Crystal & Symmetry & Case & Theory & Result \\
\hline
P$_2$Se$_2$S & Cmc2$_1$, No. 36 & - & vdW-DF3-opt2 & E$_{exf}$ 16.9 meV/Å² \\
LaBiOSe$_2$ & P4/nmm, No. 129 & - & r²SCAN+rVV10 & E$_{exf}$ 33.9 meV/Å²; exfoliation energy excluding the vdW contribution 17.5 meV/Å² \\
SbTe & P-3m1, No. 164 & - & vdW-DF-cx & E$_{exf}$ 26.2 meV/Å²; monolayer ionization potential 4.50 eV; areal magnetization of an isolated monolayer 0 μB per nm²; computed band gap increase from bulk to freestanding monolayer 0.00 eV; vacuum potential step across an isolated monolayer 0.00 eV \\
AuBr & P4$_2$/ncm, No. 138 & - & r²SCAN+rVV10 & E$_{exf}$ 16.2 meV/Å² \\
BaGeF4 & C2/m & - & r²SCAN+rVV10 & E$_{exf}$ 16.4 meV/Å² \\
CrBrClF & P-1, No. 2 & - & r²SCAN+rVV10 & E$_{exf}$ 12.0 meV/Å²; exfoliation energy excluding the vdW contribution 2.0 meV/Å² \\
Zn$_2$P$_2$Se$_6$ & P-31m, No. 162 & - & r²SCAN+rVV10 & E$_{exf}$ 16.5 meV/Å² \\
Pb$_2$SnIF$_5$ & Cm, No. 8 & - & optB86b-vdW & E$_{exf}$ 25.4 meV/Å² \\
Mg2H2O & P-3m1 & orbitals: H Mg O & r²SCAN+rVV10 & E$_{exf}$ 16.1 meV/Å²; relative H-s weight at the valence band edge of the isolated layer 84 %; relative Mg-s weight at the valence band edge of the isolated layer 0.0 %; relative O-s weight at the valence band edge of the isolated layer 0.0 %; O p contribution to the monolayer valence band maximum 13 %; H s-projected share of the lowest unoccupied states of the isolated monolayer 1 % \\
GaTeCl & Pnnm, No. 58 & - & r²SCAN+rVV10 & E$_{exf}$ 15.4 meV/Å² \\
IrTeBr & P3m1, No. 156 & - & r²SCAN+rVV10 & E$_{exf}$ 18.5 meV/Å² \\
LaHBr & R-3m & - & vdW-DF-cx & E$_{exf}$ 14.3 meV/Å² \\
Sn$_3$Te$_4$ & R-3m, No. 166 & - & r²SCAN+rVV10 & E$_{exf}$ 20.4 meV/Å²; exfoliation energy excluding the vdW contribution 6.0 meV/Å² \\
PdTeSe$_4$ & P-1, No. 2 & - & r²SCAN+rVV10 & E$_{exf}$ 25.6 meV/Å² \\
GaSeBr & P3m1, No. 156 & - & r²SCAN+rVV10 & E$_{exf}$ 15.2 meV/Å² \\
GdOI & Pmmn & - & r²SCAN+rVV10 & E$_{exf}$ 13.5 meV/Å² \\